Calculated properties

When Ti₄Fe₃CaO₁₂ [Im3̄, no. 204] is calculated with spin-polarised G₀W₀@HSE06, the onset of empty d states above E_C in HSE06-based G0W0 is 0.00 eV.